Calculated properties

Formula	Symmetry	Method	Result
Br8 Ca3 V1	R-3m, rhombohedral	r²SCAN+U+rVV10	electron density of states mass 2.2 m_e; effective density of conduction states at 300 K 8.4e+19 per cm³; distance to the next conduction band of its spin 0.10 eV; hole mass 16 m_e; hole density of states mass 8.7 m_e; effective density of valence states at 300 K 6.5e+20 per cm³
Tl2CdSnCl6	R-3	r²SCAN+rVV10	electron density of states mass 0.98 m_e; effective density of conduction states at 300 K 2.4e+19 per cm³; distance to the next conduction band 1.04 eV; hole mass 0.95 m_e; hole density of states mass 2.7 m_e; effective density of valence states at 300 K 1.1e+20 per cm³
Mn1 Rh5 S8	F-43m, cubic	DFT-r2SCAN	electron density of states mass 1.9 m_e; effective density of conduction states at 300 K 6.5e+19 per cm³; distance to the next conduction band of its spin 0.07 eV; distance to the conduction bottom of the other spin 0.47 eV; hole mass 1.3 m_e; hole density of states mass 2.7 m_e
C15H20N2O2	C2, monoclinic	r²SCAN+rVV10	electron density of states mass 7.1 m_e; effective density of conduction states at 300 K 4.8e+20 per cm³; distance to the next conduction band 0.11 eV; hole mass 25 m_e; hole density of states mass 12 m_e; effective density of valence states at 300 K 1e+21 per cm³